Computed values

tetragonal AuGaTe2 (I-42d)
functional: r2SCAN+rVV10
hull distance: 36 meV/atom
cohesive energy E_c: 3.19 eV atom⁻¹
DOS at E_F: 0.002 per eV per atom
unenhanced Sommerfeld coefficient γ: 0.016 mJ/(mol K²)
ρ: 7.32 g cm⁻³
formation energy with SOC: -0.211 eV atom⁻¹

hexagonal Ba5Al5Sb (P-6m2)
functional: r2SCAN meta-GGA
hull distance: 0.0 meV/atom
cohesive energy E_c: 3.33 eV atom⁻¹
DOS at E_F: 0.19 per eV per atom
unenhanced Sommerfeld coefficient γ: 5.1 mJ/(mol K²)
ρ: 4.40 g cm⁻³
formation energy with SOC: -0.542 eV atom⁻¹

tetragonal Ca2MnNi3Ge4 (P-4m2)
functional: r2SCAN meta-GGA
hull distance: 42 meV/atom
cohesive energy E_c: 4.19 eV atom⁻¹
DOS at E_F: 0.48 per eV per atom
unenhanced Sommerfeld coefficient γ: 11.3 mJ/(mol K²)
ρ: 6.00 g cm⁻³

monoclinic Zr2CuGe2 (C2/m)
functional: r2SCAN meta-GGA
hull distance: 16 meV/atom
cohesive energy E_c: 5.33 eV atom⁻¹
DOS at E_F: 0.44 per eV per atom
unenhanced Sommerfeld coefficient γ: 5.15 mJ/(mol K²)
ρ: 7.55 g cm⁻³

triclinic AgMnTe2 (P1)
functional: r2SCAN+rVV10
hull distance: 70 meV/atom
cohesive energy E_c: 3.17 eV atom⁻¹
DOS at E_F: 0.27 per eV per atom
unenhanced Sommerfeld coefficient γ: 2.56 mJ/(mol K²)
ρ: 6.49 g cm⁻³
formation energy with SOC: -0.252 eV atom⁻¹

monoclinic Sc5HfN4 (C2/m)
functional: r2SCAN meta-GGA
hull distance: 55 meV/atom
cohesive energy E_c: 6.27 eV atom⁻¹
DOS at E_F: 0.33 per eV per atom
unenhanced Sommerfeld coefficient γ: 7.7 mJ/(mol K²)
ρ: 5.46 g cm⁻³
formation energy with SOC: -1.706 eV atom⁻¹

tetragonal MgHf6In (P4/mmm)
functional: r2SCAN meta-GGA
hull distance: 51 meV/atom
cohesive energy E_c: 5.33 eV atom⁻¹
DOS at E_F: 0.89 per eV per atom
unenhanced Sommerfeld coefficient γ: 16.72 mJ/(mol K²)
ρ: 11.67 g cm⁻³
formation energy with SOC: -0.040 eV atom⁻¹

hexagonal La5CuPb3 (P6_3/mcm)
functional: r2SCAN meta-GGA
hull distance: 38 meV/atom
cohesive energy E_c: 4.21 eV atom⁻¹
DOS at E_F: 0.67 per eV per atom
unenhanced Sommerfeld coefficient γ: 14.22 mJ/(mol K²)
ρ: 7.89 g cm⁻³
formation energy with SOC: -0.677 eV atom⁻¹